- Ca8AlV3O16 (P-1): r²SCAN+U (remark: the magnetic order is undecided) net moment per formula unit 2.00 μB
- Ca2FePtO6 (R-3): mBEEF (remark: another spin order may be lower) total spin moment 4.02 μB per formula unit
- K4W4O13 (P4/mmm): DFT (r2SCAN) net magnetic moment 0.00 μB/formula unit
- ZrNbTi2O8 (C222): DFT (PBEsol) magnetic moment 0.36 μB per formula unit
- MnZnSe2 (Cm): hybrid DFT (HSE06) net magnetic moment 0.00 μB per formula unit
- Ba2LaReO6 (C2/m): DFT (r2SCAN) magnetic moment 0.00 μB per formula unit
- KNbS2 (P63/mmc): DFT (r2SCAN) magnetic moment per formula unit 0.00 μB
- tetrairon mononitride (Pm-3m): DFT (PBE) magnetic moment per formula unit 10.12 μB
- FeBe2H6 (Fm-3m): DFT (PBE) total spin moment per formula unit 0.00 μB
- NiCo4Ge2 (R-3m): DFT (r2SCAN) (remark: another spin order may be lower) total magnetic moment 2.75 μB per formula unit
- grossular garnet Ca3Al2Si3O12: HSE06+D3 total magnetic moment per formula unit 0.00 Bohr magnetons
- SnSb2 (P-3m1): DFT (r2SCAN) net magnetic moment 0.00 μB per formula unit